DFT results

BiPrTl2S4 in P2/m, No. 10 by hybrid DFT (HSE06) (remark: 4f levels left out) → computed least direct gap 1.73 eV
TiP2O7 in C2/c by hybrid DFT (HSE06) → computed least direct gap 4.63 eV, computed band gap with spin-orbit coupling 4.59 eV